Computed values

[r2SCAN meta-GGA] Cu9Ga2Al (space group P4/mmm): elastic constant (C11) = 173 GPa, elastic constant (C12) = 136 GPa, elastic constant (C13) = 141 GPa, elastic constant (C33) = 171 GPa, elastic constant (C44) = 89.2 GPa, elastic constant (C66) = 86.2 GPa
[r2SCAN meta-GGA] Au5Zn (space group Cmmm): elastic constant (C44) = 20.2 GPa, elastic constant (C55) = 28.7 GPa, elastic constant (C66) = 31.4 GPa
[r2SCAN+rVV10] Ag2In2Se3S (space group C2): elastic constant (C44) = 20.0 GPa, elastic constant (C55) = 11.0 GPa, elastic constant (C66) = 21.5 GPa, elastic constant (C15) = -9.5 GPa, elastic constant (C25) = -1.2 GPa, elastic constant (C35) = 1.1 GPa
[r2SCAN meta-GGA] Ag5ScF8 (space group C2): elastic constant (C11) = 79.6 GPa, elastic constant (C12) = 49.3 GPa, elastic constant (C13) = 45.2 GPa, elastic constant (C22) = 98.0 GPa, elastic constant (C23) = 56.8 GPa, elastic constant (C33) = 72.9 GPa